Computed values

We ran DFT (r2SCAN) on tetragonal Nb₂CoB₂ in P4/mbm and found that its Nb 4d PDOS per atom integrated over occupied states is 4.2, its Nb 4d-band center vs. EF (occupied states) is -3.41 eV, its Co 3d PDOS per atom integrated over occupied states is 7.6, its Co 3d-band center vs. EF (occupied states) is -3.21 eV, its B 2p PDOS per atom integrated over occupied states is 2.6 and its B 2p-band center vs. EF (occupied states) is -4.09 eV.
We ran OFR2 on tetragonal TaV₂Nb₂Si₁₀ in I4/mmm and found that its DOS near EF (about ±0.4 eV) is 0.372 states/eV per atom.
When trigonal LiInTe₂ in P-3m1 (under 6 GPa) is calculated with DFT (LDA) (remark: without LO-TO splitting), the highest Γ-point phonon frequency is 314 cm^-1.
When tetragonal LaNiPdSnAs in P4/nmm is calculated with DFT (r2SCAN), the Fermi-level density of states is 0.49 per eV per atom.
When Ca3In2 in P42/mnm is calculated with DFT (r2SCAN), the average Bader volume per Ca atom is 19.0 Å3 and the average Bader volume per In atom is 49.6 Å3.
When tetragonal Ca₂PdGa₁₀ in I4/mmm is calculated with DFT (r2SCAN), the ε2^inter(0.5 eV) is 63, the ε2^inter(0.75 eV) is 44, the ε2^inter(1 eV) is 26, the ε2^inter(1.25 eV) is 22, the ε2^inter(1.5 eV) is 20 and the ε2^inter(2 eV) is 30.
We ran r²SCAN+rVV10 shifted to the HSE06 gap on monoclinic C₁₂H₁₈BrNO₃ in P2₁ and found that its photon energy at which the direct absorption coefficient reaches 1 μm⁻¹ is 4.65 eV, its calculated offset of the absorption onset above the band gap is 0.22 eV, its photon energy at which the direct absorption coefficient reaches 10 μm⁻¹ is 4.65 eV, its linear absorption coefficient (direct transitions, 589 nm) is 0.00 per μm and its photovoltaic efficiency limit of a 0.5 μm film from direct optical transitions is 0.0 %.
When n-type conduction in monoclinic CaP₂ in P2₁/c is calculated with HSE06 + SOC, the (S²σ/τ)_max at T = 300 K is 10 ×10¹⁰ W/(m K² s), the (S²σ/τ)_max at T = 600 K is 28 ×10¹⁰ W/(m K² s) and the (S²σ/τ)_max at T = 900 K is 44 ×10¹⁰ W/(m K² s).